orthorhombic Ti3O5 (Cmc21)
functional: r²SCAN+U
energy above hull: 0.0 meV/atom
density: 3.92 g/cm³
experiment: Ti3O5 (monoclinic, C2/m): density = 4.24 g/cm³ (X-ray density)

zinc-blende AlAs (F-43m), Te on As's site next to a vacancy of As
functional: r2SCAN
remark: the host may rearrange around Te_As–v_As(-1); Te_As–v_As can rearrange into a lower defect
transition level above valence band (0/-1): 1.48 eV

trigonal Al2WO6 (P-31m), conduction-band electrons
functional: HSE06 + SOC
highest power factor over relaxation time (300 K): 21 ×10¹⁰ W/(m K² s)
highest power factor over relaxation time (600 K): 41 ×10¹⁰ W/(m K² s)
highest power factor over relaxation time (900 K): 48 ×10¹⁰ W/(m K² s)

V3O4 (I41/amd), transition: Néel
functional: HSE06 fit to orders
remark: from a doubtful fit
Curie-Weiss temperature by the fit to orders in HSE06: -373 K

monoclinic CuAsO4 (C2/m)
functional: r²SCAN+rVV10
hole mass (at 26° from the normal to the ab plane): 2.2 m_e
hole mass (along b): 3.1 m_e
hole mass (at 4° from [101]): 4.8 m_e

tetragonal LiCuAl4 (I4/mmm)
functional: r2SCAN
resistivity at 300 K of a square wire 8 nm wide in r2SCAN: 17.0 μΩ cm

rock-salt EuSe
functional: r2SCAN
elastic constant C33: 123 GPa

orthorhombic Ag2SO4 (Fddd), holes
functional: r²SCAN + SOC
Seebeck coefficient at 600 K (doping 1e+18 per cm³): 773 μV/K
Seebeck coefficient at 600 K (doping 1e+19 per cm³): 575 μV/K
Seebeck coefficient at 600 K (doping 1e+20 per cm³): 377 μV/K
Seebeck coefficient at 600 K (doping 1e+21 per cm³): 184 μV/K

orthorhombic La6Ag5Ga (Immm)
functional: r2SCAN
electrons per atom (filled shells, Ga 4s): 1.2
band centre from the Fermi level (filled shells, Ga 4s): -5.95 eV
electrons per atom (filled shells, Ga 4p): 2.2
band centre from the Fermi level (filled shells, Ga 4p): -1.36 eV

(TiO2)0.35(ZrO2)0.06(TeO2)0.59 glass
functional: r²SCAN+rVV10
remark: a learned potential made the glass
mean Born charge (O): -2.39 e
mean Born charge (Te): 4.47 e
mean Born charge (Ti): 5.24 e
mean Born charge (Zr): 5.53 e

hexagonal V4C2AsS (P-6m2)
functional: r2SCAN
width of hyperbolic range: 0.00 eV
mean interband ε2 from 800 to 2500 nm: 53

monoclinic Ba2FeV2O9 (P21/m)
functional: HSE06
sizes of the largest moments within atomic spheres (Fe): 3.34 μB
sizes of the largest moments within atomic spheres (O): 0.17 μB

triclinic Na2CaP2O7 (P-1)
functional: r2SCAN
electron Frohlich coupling: 3.23
electron polaron binding: 189 meV
electron polaron mass: 1.1 m_e
mean longitudinal polar phonon: 56 meV

monoclinic CaAl4O7 (C2/c)
functional: r2SCAN
calculated least direct gap: 5.17 eV

KTP-type KSnO(PO4), Sb_Sn, 4a site at (0.25, 0.75, 0.8)
functional: r²SCAN with HSE06 band edges
zero phonon line (hole capture at charge -1): 3.99 eV
relaxation energy (hole capture at charge -1): 1.40 eV
mean phonon energy (hole capture at charge -1): 66 meV
lower bound on the Huang Rhys factor (hole capture at charge -1): 21.2
classical barrier to nonradiative capture (hole capture at charge -1): 1.20 eV
emission peak if radiative (hole capture at charge -1): 2.59 eV

rhombohedral LiLuC2O6 (R-3), ε_[0001] = +1.6%, uniaxial
functional: HSE06+BSE
remark: doubtful
binding energy of the lowest direct exciton: 2.603 eV
energy of the lowest bright exciton: 5.378 eV
refractive index at 589 nm with excitons: 1.813